Calculated properties

Q: What does PET-MAD-S 1.6+D3(BJ) (machine-learned potential) give for a two-dimensional structure of ordered InSe0.5S0.5 in Cm, no. 8 (3-layer slab)?
A: The cleavage energy is 0.50 J m⁻².

Q: What does HSE give for Li2Sm2CuAs3 in P63mc, no. 186 (remark: 4f levels left out)?
A: The theoretical minimum direct band gap is 1.42 eV.

Task: estimate the r2SCAN result for Si, doped with 10^18.9 cm⁻³ Ga, grown at 1050 °C (remark: in holes, at the solubility limit).
Answer: base-10 logarithm of the doping limit per cm³ 20.32

Q: What does GGA-PBEsol give for BaSmCu2O5 in P4/mmm?
A: The PBEsol orientation-averaged coefficient of linear thermal expansion α at 300 K in the full quasiharmonic approximation is 13.5 ×10⁻⁶ K⁻¹ and the degree of cancellation of the positive part of the thermal expansion by negative-γ phonon modes at 300 K with the PBEsol functional is 0.0 %.

Task: estimate the PET-OMat-S (machine-learned potential) result for PdRuGe in F-43m.
Answer: incompressibility 171 GPa

Q: What does GGA-PBE give for ordered Hf0.5Zr0.5O2 in P-4m2, no. 115 (ε_biax = -2.25% in the (001) plane)?
A: The wavenumber of the lowest-lying optical phonon at the Brillouin zone centre (negative if imaginary) is 100.1 cm⁻¹ and the ε∞ (isotropic average) is 5.234.

Task: estimate the GGA-PBEsol result for Mg2CdZnO4 in Pm, no. 6 (ε_biax = -2% in the (001) plane) (remark: doubtful).
Answer: static dielectric constant 8.0

Task: estimate the r2SCAN+rVV10 result for CaHg4F10 in R-3m.
Answer: cell volume per atom 13.9 A^3/atom

Task: estimate the r²SCAN result for LiTaS3 in Cmcm, no. 63.
Answer: crystal density 5.21 g/cm^3 and E_coh 4.85 eV per atom

Q: What does HSEsol give for PdSe2Br6 in C2/m, no. 12?
A: The cell volume per atom is 35.2 A^3/atom.

Task: estimate the r²SCAN result for IrAlSi in P4/nmm, no. 129.
Answer: crystal density 9.02 g/cm^3, E_coh 5.68 eV per atom and density of states at the Fermi level 0.32 per eV per atom

Task: estimate the PET-OMAD-S (machine-learned potential) result for fluorite CdF2 (cell parameters taken from HgF2).
Answer: longitudinal sound velocity vl (polycrystalline) 3.962 km/s, transverse wave speed cT in a polycrystalline solid 1.658 km/s and θD from the mean sound velocity 230.9 K
In the lab, unstrained CdF2 (fluorite, Fm-3m) shows a longitudinal speed of sound of 4.838 km/s (295 K, Hill average of single-crystal constants, ultrasonic pulse), a transverse speed of sound of 2.26 km/s (295 K, Hill average of single-crystal constants, ultrasonic pulse) and a Debye temperature of 337 K (from elastic constants).

Q: What does DFT-LDA give for a two-dimensional structure of PbHgSe2 in R3m, no. 160 (1 monolayer)?
A: The cleavage energy is 0.23 J m⁻².

Task: estimate the rev-vdW-DF2 result for a sheet of SnGeSSe in Pmc21 (3 layers).
Answer: cleavage energy 0.55 J m⁻²

Q: What does r²SCAN give for rosiaite-type CaSb2O6?
A: The static dielectric constant is 8.9.

Task: estimate the r2SCAN+rVV10 result for ordered K0.5Na1.5P3 in Fmm2, no. 42.
Answer: cell volume per atom 23.1 A^3/atom